Calculated properties

At the r2SCAN+rVV10 level, Fm-3m ZrC(100) on F-43m InP(110) (remark: this method failed a lab check: work of separation) shows a work of separation of 0.983 J/m².